Calculated properties

When C4H10N4O2 (C2/c) is calculated with HSE06, the theoretical E_g is 4.68 eV.
When C10H7ClO (Pna21) is calculated with r2SCAN+rVV10 shifted to the HSE06 gap, the long-wavelength index of refraction is 1.90, the high-frequency dielectric constant is 3.63, the refractive index n (λ = 589 nm) is 1.99, the birefringence in the long-wavelength limit is 0.339, the birefringence value (Δn) at λ = 589 nm is 0.398 and the Abbe value is 12.